First-principles data

Q: What does PBEsol+DMFT give for Ag2AuNi (space group R3m)?
A: The electronic heat capacity coefficient γ is 12.724 mJ/(mol K²).

Task: estimate the r2SCAN+rVV10 result for S8Sr3Y4 (space group C2/m).
Answer: energy above hull 72 meV/atom, cohesive energy 5.56 eV/atom, states at Fermi level 0.24 per eV per atom, unenhanced Sommerfeld coefficient 8.4 mJ/(mol K²) and density 3.90 g/cm³